Computed values

Formula  Symmetry  System  Theory  Result
Cu4AuEr  F-43m  (001) in-plane biaxial strain of +2.4%, no out-of-plane cell relaxation  CHGNet 0.3.0 (machine-learned potential)  strain energy per atom 12.81 meV atom⁻¹; average in-plane stress (tensile positive) 5.417 GPa
HfBa2S4  I4/mmm  (001) in-plane biaxial strain of -1.5%  DFT-r2SCAN  strain energy per atom 5.690 meV atom⁻¹; average in-plane stress (tensile positive) -2.281 GPa
Hg3CdSTe3  Amm2  (001) in-plane biaxial strain of +1%  Stillinger-Weber (force field)  strain energy per atom 1.149 meV atom⁻¹; average in-plane stress (tensile positive) 0.577 GPa
TeP2O6F2  P-3  (0001) in-plane biaxial strain of +1%  rev-vdW-DF2  strain energy per atom 0.166 meV atom⁻¹; average in-plane stress (tensile positive) 0.457 GPa
B2NP  Pmn2_1  -0.75% [010] uniaxial strain  GFN1-xTB (tight binding)  strain energy per atom 0.797 meV atom⁻¹; uniaxial stress (+ tensile, − compressive) -3.874 GPa
orpiment (arsenic trisulfide)  -  (010) in-plane biaxial strain of -1%  r2SCAN+D3(BJ)  strain energy per atom 1.448 meV atom⁻¹; average in-plane stress (tensile positive) -0.912 GPa
NiPd2CoFe4  I4/mmm  (001) in-plane biaxial strain of +2.4%, no out-of-plane cell relaxation  DFT (LDA)  strain energy per atom 16.81 meV atom⁻¹; average in-plane stress (tensile positive) 9.570 GPa
α-lead dioxide  -  uniaxial [100] strain of -2.4%, laterally clamped  MACE-MPA-0 (machine-learned potential)  strain energy per atom 4.129 meV atom⁻¹; uniaxial stress (+ tensile, − compressive) -3.877 GPa
NaCl-type indium monotelluride  -  (111) in-plane biaxial strain of +2.4%, no out-of-plane cell relaxation  DFT-HSE06  strain energy per atom 10.59 meV atom⁻¹; average in-plane stress (tensile positive) 2.194 GPa
AlBP2  P-4m2  -1% [110] uniaxial strain  r2SCAN+D3(BJ)  strain energy per atom 0.712 meV atom⁻¹; uniaxial stress (+ tensile, − compressive) -1.403 GPa
lithium oxide  P4_2/mnm  (110) in-plane biaxial strain of -2.4%  rigid-ion Morse (force field)  strain energy per atom 10.57 meV atom⁻¹; average in-plane stress (tensile positive) -7.582 GPa
stannite-type copper cadmium tin selenide  -  sheared by +2.25% between the [100] and [001] axes  SOGGA  strain energy per atom 1.055 meV atom⁻¹; stress in shear 0.642 GPa
In5N2As2Sb  R3m  +2% uniaxial strain along [0001], other dimensions held  DFT-r2SCAN  strain energy per atom 3.903 meV atom⁻¹; uniaxial stress (+ tensile, − compressive) 2.712 GPa
BiSbV2O8  P2  (100) in-plane biaxial strain of +1.5%  PET-OMat-S (machine-learned potential)  strain energy per atom 0.846 meV atom⁻¹; average in-plane stress (tensile positive) 0.482 GPa
SiSn  P63mc  +1% biaxial strain in the (0001) plane  GFN1-xTB (tight binding)  strain energy per atom 1.733 meV atom⁻¹; average in-plane stress (tensile positive) 1.021 GPa
SnPb3SeTe2S  Pmm2  (001) in-plane biaxial strain of +0.8%  PET-OMAD-S (machine-learned potential)  strain energy per atom 0.958 meV atom⁻¹; average in-plane stress (tensile positive) 0.620 GPa
Pb2CdS3  Immm  (001) in-plane biaxial strain of +1.6%, no out-of-plane cell relaxation  DFT-PBEsol  strain energy per atom 5.420 meV atom⁻¹; average in-plane stress (tensile positive) 2.210 GPa
cubic barium disilicide  -  (111) in-plane biaxial strain of -1%  SG4  strain energy per atom 2.220 meV atom⁻¹; average in-plane stress (tensile positive) -1.436 GPa
Hg2TeS  P1  +2.4% uniaxial strain along [100]  DFT-PBEsol  strain energy per atom 0.983 meV atom⁻¹; uniaxial stress (+ tensile, − compressive) 0.499 GPa